## L12 Pt₃In (space group Pm3̄m)
rev-vdW-DF2 results
volume of the unit cell (Z = 1): 65.25 Å³

## CsBr₃ (space group I4/mcm)
r²SCAN+rVV10 results
volume of the unit cell (Z = 4): 623.2 Å³